{"formula": "Sc3CoC4/GaN(0001) stack", "xc": "r2SCAN with HSE06 band edges", "remark": "this method failed its lab check", "n-type SBH [eV]": 1.50, "p-type SBH [eV]": 1.65}
{"formula": "tetragonal Cs2CoNpO6", "sg": "I4/mmm", "xc": "r2SCAN+U", "Co spin moment magnitude (with SOC) [μ_B]": 1.76}